Calculated properties

| compound | symmetry | case | functional | surface energy per unit area [J/m^2] |
|---|---|---|---|---|
| InPt₃ | I4/mmm, No. 139 | (1 0 0)-oriented surface, 8.1 Å slab | r2SCAN | 1.58 |
| AgAu3Sc4O8 | R-3m | (11-20) surface | PBEsol | 0.99 |
| Zn₅Pd₅Sb | P3m1, No. 156 | (0001)-oriented surface | r2SCAN+rVV10 | 0.99 |
| NbZrC₂ | R-3m, No. 166 | (10-14)-oriented surface | r2SCAN | 1.58 |
| MnMoV₄ | P4/mmm, No. 123 | (1 1 1)-oriented surface | r2SCAN | 2.71 |
| Dy₂O₅C | Cmcm, No. 63 | (1 0 0)-oriented surface | r2SCAN | 0.81 |
| P (phosphorus) | P-1, No. 2 | (0 2 1)-oriented surface | r2SCAN+rVV10 | 0.13 |
| Pt₂Ge₃ | Pnma, No. 62 | (0 0 1)-oriented surface, top layer Ge, then Ge and Ge | r2SCAN | 1.10 |
| Ag₃SrSb₂ | C2/m, No. 12 | (1 1 1)-oriented surface | r2SCAN | 0.50 |
| W₂RuTe₄ | P-1, No. 2 | (0 0 1)-oriented surface | r2SCAN+rVV10 | 0.40 |
| MoAl₅GaBa₄O₁₆ | I-4m2, No. 119 | (1 1 2)-oriented surface | PBEsol | 1.01 |
| AgBaAsS₃ | C2/m, No. 12 | (1 1 -1)-oriented surface, top layer a half-occupied layer of S, then As | r2SCAN+rVV10 | 0.45 |